Simulation summary

AmSI (R-3m) by r2SCAN+rVV10 -> energy above hull 8 meV/atom, cohesive energy 4.12 eV/atom, density 6.86 g/cm³, formation energy with spin-orbit coupling -1.760 eV/atom